Q: What does DFT-r2SCAN give for Ca2LaCu2GaO7 (space group P1)?
A: The formation energy relative to the convex hull is 39 meV/atom, the cohesive energy is 5.32 eV per atom and the density is 5.31 g/cm³.

Task: estimate the DFT-r2SCAN result for LaMgON (space group Pca2_1).
Answer: formation energy relative to the convex hull 87 meV/atom, cohesive energy 5.48 eV per atom and density 5.10 g/cm³

Q: What does r2SCAN+rVV10 give for Na3ThTi2Te6 (space group C2/m)?
A: The formation energy relative to the convex hull is 28 meV/atom, the cohesive energy is 4.00 eV per atom, the density is 5.54 g/cm³ and the DFT+SOC formation energy is -1.108 eV per atom.

Task: estimate the r2SCAN+rVV10 result for C8H8Br2O6 (space group P2_1/c).
Answer: formation energy relative to the convex hull 161 meV/atom, cohesive energy 4.77 eV per atom and density 2.30 g/cm³

Task: estimate the DFT-r2SCAN result for TlBaScF6 (space group P312).
Answer: formation energy relative to the convex hull 98 meV/atom, cohesive energy 5.15 eV per atom, density 4.74 g/cm³ and DFT+SOC formation energy -3.638 eV per atom

Task: estimate the DFT-r2SCAN result for K2AgNbO4 (space group I-4).
Answer: formation energy relative to the convex hull 76 meV/atom, cohesive energy 4.81 eV per atom and density 3.97 g/cm³

Task: estimate the r2SCAN+rVV10 result for Cs3ErSc2Te6 (space group C2/m) (remark: 4f levels left out).
Answer: formation energy relative to the convex hull 4 meV/atom, density 5.41 g/cm³ and DFT+SOC formation energy -1.521 eV per atom

Task: estimate the DFT-r2SCAN result for NaTl3F6 (space group Fm-3m).
Answer: formation energy relative to the convex hull 0.0 meV/atom, cohesive energy 3.47 eV per atom, density 7.38 g/cm³ and DFT+SOC formation energy -2.156 eV per atom

Q: What does r2SCAN+rVV10 give for NbCl4F (space group P-1)?
A: The formation energy relative to the convex hull is 0.0 meV/atom, the cohesive energy is 4.09 eV per atom and the density is 2.75 g/cm³.

Q: What does r2SCAN+U give for Sc2NpO6 (space group P4_2/mnm)?
A: The formation energy relative to the convex hull is 0.0 meV/atom and the density is 6.11 g/cm³.

Q: What does DFT-r2SCAN give for ZnInGaS4 (space group I-4)?
A: The formation energy relative to the convex hull is 3 meV/atom, the cohesive energy is 3.50 eV per atom and the density is 3.94 g/cm³.

Q: What does r2SCAN+rVV10 give for LiCuZrTe3 (space group C2/m)?
A: The formation energy relative to the convex hull is 31 meV/atom, the cohesive energy is 4.03 eV per atom, the density is 5.78 g/cm³ and the DFT+SOC formation energy is -0.818 eV per atom.

Q: What does DFT-r2SCAN give for Pb10O4(BO3)3I3 (space group Cc)?
A: The formation energy relative to the convex hull is 4 meV/atom, the cohesive energy is 4.60 eV per atom, the density is 7.48 g/cm³ and the DFT+SOC formation energy is -1.492 eV per atom.

Task: estimate the r2SCAN+rVV10 result for Rb3Ce2BiTe6 (space group C2/m).
Answer: formation energy relative to the convex hull 6 meV/atom, cohesive energy 3.74 eV per atom, density 5.32 g/cm³ and DFT+SOC formation energy -1.318 eV per atom

Q: What does r2SCAN+U give for AgTi(SO4)2 (space group C2/m)?
A: The formation energy relative to the convex hull is 16 meV/atom and the density is 3.66 g/cm³.

Task: estimate the DFT-r2SCAN result for Ba5Er2Al2ZrO13 (space group P6_3/mmc) (remark: 4f levels left out).
Answer: formation energy relative to the convex hull 10 meV/atom and density 5.97 g/cm³

Task: estimate the DFT-r2SCAN result for Tl2Mo2O7 (space group P-1).
Answer: formation energy relative to the convex hull 0.0 meV/atom, cohesive energy 5.05 eV per atom, density 6.33 g/cm³ and DFT+SOC formation energy -1.809 eV per atom

Q: What does r2SCAN+rVV10 give for C14H38N4NiO10 (space group P-1)?
A: The formation energy relative to the convex hull is 85 meV/atom, the cohesive energy is 4.23 eV per atom and the density is 1.54 g/cm³.

Q: What does r2SCAN+rVV10 give for C7H4Cl5FOTi (space group P21/c)?
A: The formation energy relative to the convex hull is 193 meV/atom, the cohesive energy is 4.88 eV per atom and the density is 2.01 g/cm³.

Q: What does DFT-r2SCAN give for Dy2O2(CN2) (space group P-3m1) (remark: 4f levels left out)?
A: The formation energy relative to the convex hull is 0.0 meV/atom and the density is 6.80 g/cm³.

Task: estimate the r2SCAN+rVV10 result for Ba2FeSe3 (space group Pnma).
Answer: formation energy relative to the convex hull 15 meV/atom, cohesive energy 4.64 eV per atom and density 5.34 g/cm³

Q: What does r2SCAN+rVV10 give for KCuAl2Cl8 (space group R-3)?
A: The formation energy relative to the convex hull is 37 meV/atom, the cohesive energy is 3.65 eV per atom and the density is 2.54 g/cm³.

Q: What does r2SCAN+U give for Li7Co5O12 (space group P-1)?
A: The formation energy relative to the convex hull is 0.0 meV/atom and the density is 4.65 g/cm³.

Task: estimate the r2SCAN+rVV10 result for V4MoSe10 (space group R3m).
Answer: formation energy relative to the convex hull 5 meV/atom, cohesive energy 4.35 eV per atom and density 5.87 g/cm³

Task: estimate the r2SCAN+U+rVV10 result for Cs3CoO3 (space group Cmcm).
Answer: formation energy relative to the convex hull 0.0 meV/atom and density 4.90 g/cm³

Task: estimate the r2SCAN+rVV10 result for Li3Y2PuTe6 (space group C2/m).
Answer: formation energy relative to the convex hull 2 meV/atom, cohesive energy 4.15 eV per atom, density 5.80 g/cm³ and DFT+SOC formation energy -1.447 eV per atom

Q: What does DFT-r2SCAN give for NaBiCd2F8 (space group I4/mmm)?
A: The formation energy relative to the convex hull is 4 meV/atom, the cohesive energy is 3.67 eV per atom, the density is 6.23 g/cm³ and the DFT+SOC formation energy is -2.572 eV per atom.

Q: What does r2SCAN+U give for FeAl2O4 (space group I4_1/amd)?
A: The formation energy relative to the convex hull is 0.0 meV/atom and the density is 4.26 g/cm³.
In experiments on FeAl2O4 (spinel (hercynite), Fd-3m), the density is 4.2 g/cm³.

Q: What does DFT-r2SCAN give for RbCuMnSe2 (space group I-4m2)?
A: The formation energy relative to the convex hull is 0.0 meV/atom, the cohesive energy is 3.55 eV per atom and the density is 5.00 g/cm³.

Task: estimate the r2SCAN+rVV10 result for GdTa6Cl18 (space group R-3).
Answer: formation energy relative to the convex hull 0.0 meV/atom, cohesive energy 4.89 eV per atom, density 5.00 g/cm³ and DFT+SOC formation energy -1.769 eV per atom

Task: estimate the DFT-r2SCAN result for CsYP4O12 (space group P2_1/c).
Answer: formation energy relative to the convex hull 0.0 meV/atom, cohesive energy 5.59 eV per atom and density 3.65 g/cm³

Task: estimate the DFT-r2SCAN result for Ag5BiO4 (space group P2_1/c).
Answer: formation energy relative to the convex hull 0.0 meV/atom, cohesive energy 3.25 eV per atom, density 8.19 g/cm³ and DFT+SOC formation energy -0.403 eV per atom